{"formula": "Cs₃NaNb₄O₁₂", "sg": "Im3̄m", "xc": "LDA", "theoretical minimum vertical band gap [eV]": 1.319}
{"formula": "Cd₆S₅Te", "sg": "R3", "case": "+1% strain along [11̄00], no Poisson relaxation", "xc": "GW (G0W0 from r2SCAN)", "theoretical minimum vertical band gap [eV]": 1.854}
{"formula": "CdTe₃Zn₂", "sg": "Cc", "xc": "LDA", "theoretical minimum vertical band gap [eV]": 0.754}
{"formula": "CdS₂Zn", "sg": "P4̄m2", "xc": "HSE06", "theoretical minimum vertical band gap [eV]": 2.562}